Simulation summary

PtCoO$_2$(0001) [R$\bar{3}$m]/MoN(11$\bar{2}$0) [P6$_3$mc] interface
functional: r2SCAN+rVV10
work of separation W$_{sep}$: 5.42 J/m2
shortest nearest-neighbor distance across the interface: 2.04 Å
contact potential difference Φ(PtCoO$_2$) − Φ(MoN): 1.05 eV

BP(110) [F$\bar{4}$3m]/BaTiO$_3$(110) [P4mm] interface
functional: r2SCAN+rVV10
work of separation W$_{sep}$: 1.54 J/m2
shortest nearest-neighbor distance across the interface: 1.44 Å
interface dipole potential step ΔV: 2.02 eV